1. triclinic LiCe2I6 (P-1): r2SCAN+rVV10 calculated band gap 0.37 eV
2. rhombohedral Ti2Pd2Sn(10-11) slab (R-3m), 7.4 Å thick layer: PBEsol+DMFT calculated band gap 0.00 eV